* Au<sub>2</sub>Na<sub>2</sub>Si [No. 15]: DFT-r2SCAN energy above hull 49 meV/atom, cohesive energy 3.04 eV/atom, states at Fermi level 0.25 per eV per atom, unenhanced Sommerfeld coefficient 3.00 mJ/(mol K²), density 7.27 g/cm³, formation energy with spin-orbit coupling -0.318 eV/atom
* Ga<sub>2</sub>Cu<sub>3</sub>Ca [No. 63]: DFT-r2SCAN energy above hull 45 meV/atom, cohesive energy 3.50 eV/atom, states at Fermi level 0.34 per eV per atom, unenhanced Sommerfeld coefficient 4.86 mJ/(mol K²), density 6.15 g/cm³